First-principles data

Formula & Space group & Functional & Remark & Result \\
\hline
CrGe$_8$As$_7$Te$_{20}$ & Cm, monoclinic & r2SCAN+rVV10 & - & unit cell volume (72 atoms) 1966 Å³; volume per atom 27.30 Å³ \\
InAs & Immm & PET-MAD-S 1.6 (machine-learned potential) & - & cell volume V 91.94 Å³; number of atoms in the cell 4 \\
intermetallic FeCo$_5$ & Cmmm, orthorhombic & r2SCAN & - & cell volume V (12 atoms) 131.4 Å³; volume per atom 10.95 Å³ \\
Li2UBr6 & C2/m & PET-OMat-S (machine-learned potential) & - & unit cell volume (Z = 2) 582.9 Å³ \\
intermetallic ScRh$_5$ & Cmmm, orthorhombic & HSEsol & - & volume of the unit cell (12 atoms) 167.4 Å³ \\
In2SbBr & Cm & PBE+D3(BJ) & - & conventional cell volume 789.4 Å³; number of atoms in the cell 24 \\
intermetallic NbCuAl & Amm2, orthorhombic & r2SCAN & - & volume of the unit cell 349.0 Å³; number of formula units Z 8 \\
intermetallic CdPd$_2$Zn & Fm$\bar{3}$m, cubic & HSE06 & - & volume of the unit cell 252.1 Å³; number of formula units Z 4 \\
intermetallic Lu$_2$NiIr$_3$ & R$\bar{3}$m, rhombohedral & PBE & - & conventional cell volume (hexagonal axes, Z = 3) 304.4 Å³ \\
InHCl2 & P4/mmm & PBE & - & volume of the conventional unit cell 99.59 Å³; number of atoms in the cell 4 \\
Ag$_2$MnGeSe$_4$ & I$\bar{4}$2m, tetragonal & PBEsol & not the ground state & unit cell volume (Z = 2) 330.3 Å³ \\
LiB$_2$H$_7$ & Fdd2, orthorhombic & PBE & - & volume of the conventional unit cell (Z = 8) 990.4 Å³; volume per atom 12.38 Å³ \\